DFT results

| Formula | Method | Remark | High-frequency relative permittivity ε∞ of the film normal to the interface |
|---|---|---|---|
| I41/amd HfSiO4(100) on P4/mmm TiAl(001) | r2SCAN+rVV10 | this method missed its lab check | 3.66 |